Task: estimate the r²SCAN result for GdRhPt (Imma, no. 74).
Answer: EFG V_zz (Rh) -7.91 ×10²¹ V/m² and η_Q(Rh) 0.17

Task: estimate the r2SCAN+rVV10 result for Rb2CaCeS4 (P2/m).
Answer: EFG V_zz (Ca) 1.17 ×10²¹ V/m², η_Q(Ca) 0.13, absolute value of the nuclear quadrupole coupling constant of calcium 1.16 MHz, highest nuclear quadrupole resonance frequency of calcium 0.248 MHz, EFG V_zz (Ce) 9.52 ×10²¹ V/m² and η_Q(Ce) 0.70